Simulation summary

crystal & symmetry & case & theory & isomer shift against a source of ¹⁸⁹Ir (Os) [mm/s] \\
\hline
Li₂CaOsO₆ (lithium calcium osmium oxide) & P2₁/c, no. 14 & Mössbauer hyperfine parameters of 189Os & r2SCAN meta-GGA & -2.78 \\
NiOsF₆ (nickel osmium fluoride) & R3̄, no. 148 & Mössbauer hyperfine parameters of 189Os & r2SCAN meta-GGA & 1.66 \\